Simulation summary

[DFT (PBE)] orthorhombic Bi₂ZnBa₂ (Ibam): unit cell volume = 776.7 Å³, number of atoms in the cell = 20
[r²SCAN+D3(BJ)] orthorhombic Sn₂S₂TeSe (Pmc2₁): unit cell volume = 317.9 Å³, number of formula units Z = 2, volume per atom = 26.50 Å³
[r²SCAN+U] trigonal Na₂BaMnP₂O₈ (P3̄m1): unit cell volume = 178.9 Å³, number of formula units Z = 1
[r2SCAN meta-GGA] rhombohedral BAl₃AsSb₃ (R3m): unit cell volume (hexagonal axes) = 599.4 Å³, number of formula units Z = 3, volume per atom = 24.98 Å³
[DFT (PBEsol)] tetragonal In₂Ba₆KO₆ (I4/mmm): unit cell volume (Z = 2) = 688.8 Å³, volume per atom = 22.96 Å³
[GFN1-xTB (tight binding)] 3R-MoS₂ (remark: doubtful: it relaxed to a cell whose proportions differ from the given one's by over 8%): unit cell volume (hexagonal axes) = 160.1 Å³, number of formula units Z = 3, volume per atom = 17.79 Å³
[SCAN] rhombohedral NbBiO₄ (R3): unit cell volume (hexagonal axes, Z = 9) = 1072 Å³
[r2SCAN meta-GGA] B33 NiTi (Cmcm): unit cell volume = 108.2 Å³, number of formula units Z = 4